Calculated properties

Q: What does r²SCAN+rVV10 shifted to the HSE06 gap give for NpPb₃Na₂Se₆ (C2/m, no. 12)?
A: The refractive index at long wavelengths is 2.88, the electronic permittivity is 8.32, the refractive index at 589 nm is 3.30, the birefringence at long wavelengths is 0.151, the birefringence at 589 nm is 0.291 and the onset of direct absorption at 1 per μm is 1.81 eV.

Task: estimate the r²SCAN+rVV10 shifted to the HSE06 gap result for La3AsSe6 (Cmc21).
Answer: refractive index at long wavelengths 2.71, electronic permittivity 7.37, refractive index at 589 nm 3.13, birefringence at long wavelengths 0.045, birefringence at 589 nm 0.253 and onset of direct absorption at 1 per μm 2.27 eV

Task: estimate the r²SCAN+rVV10 shifted to the HSE06 gap result for SrBaNa₂Br₆ (R3, no. 146).
Answer: refractive index at long wavelengths 1.71, electronic permittivity 2.94, refractive index at 589 nm 1.74, birefringence at long wavelengths 0.014, birefringence at 589 nm 0.015 and Abbe number 35

Task: estimate the r²SCAN+rVV10 shifted to the HSE06 gap result for C₈H₉NO₉Zn (P1̄, no. 2).
Answer: refractive index at long wavelengths 1.76, electronic permittivity 3.11, refractive index at 589 nm 1.82, birefringence at long wavelengths 0.332, birefringence at 589 nm 0.408 and Abbe number 17

Task: estimate the r²SCAN shifted to the HSE06 gap result for Ba₂VO₇P (Cm, no. 8).
Answer: refractive index at long wavelengths 1.75, electronic permittivity 3.06, refractive index at 589 nm 1.78, birefringence at long wavelengths 0.046, birefringence at 589 nm 0.047 and Abbe number 35

Q: What does r²SCAN+U shifted to the HSE06 gap give for V₅Ba₅O₁₄ (C2/m, no. 12)?
A: The refractive index at long wavelengths is 2.69, the electronic permittivity is 7.21, the birefringence at long wavelengths is 0.157, the onset of direct absorption at 1 per μm is 1.12 eV and the onset of direct absorption at 10 per μm is 1.33 eV.

Q: What does r²SCAN+U+rVV10 shifted to the HSE06 gap give for CrRbBr₃ (P1̄, no. 2)?
A: The refractive index at long wavelengths is 1.81, the electronic permittivity is 3.27, the refractive index at 589 nm is 1.85, the birefringence at long wavelengths is 0.051, the birefringence at 589 nm is 0.059 and the Abbe number is 23.

Q: What does r²SCAN+rVV10 shifted to the HSE06 gap give for C13H14ClN5 (P-1)?
A: The refractive index at long wavelengths is 1.81, the electronic permittivity is 3.29, the refractive index at 589 nm is 1.86, the birefringence at long wavelengths is 0.473, the birefringence at 589 nm is 0.536 and the Abbe number is 21.

Task: estimate the r²SCAN shifted to the HSE06 gap result for β-Rb₂CO₃ (Pnma, no. 62).
Answer: refractive index at long wavelengths 1.53, electronic permittivity 2.35, refractive index at 589 nm 1.55, birefringence at long wavelengths 0.082, birefringence at 589 nm 0.087 and Abbe number 65

Q: What does r²SCAN shifted to the HSE06 gap give for CdSbAsO₆ (P3̄1c, no. 163)?
A: The refractive index at long wavelengths is 1.91, the electronic permittivity is 3.65, the refractive index at 589 nm is 1.94, the birefringence at long wavelengths is 0.063, the birefringence at 589 nm is 0.065 and the Abbe number is 38.

Task: estimate the r²SCAN+rVV10 shifted to the HSE06 gap result for Sn₂SrSe₄ (Pnma, no. 62).
Answer: refractive index at long wavelengths 2.66, electronic permittivity 7.07, refractive index at 589 nm 3.08, birefringence at long wavelengths 0.130, birefringence at 589 nm 0.408 and onset of direct absorption at 1 per μm 1.74 eV

Task: estimate the r²SCAN+rVV10 shifted to the HSE06 gap result for Cs4La3ErS8 (R-3m).
Answer: refractive index at long wavelengths 2.15, electronic permittivity 4.63, refractive index at 589 nm 2.25, birefringence at long wavelengths 0.072, birefringence at 589 nm 0.090 and Abbe number 14